Calculations on Ca₄P₂O(103) in I4/mmm (outermost layer a half-occupied layer of Ca, subsurface P) with r2SCAN yield a calculated band gap at the surface of 1.04 eV.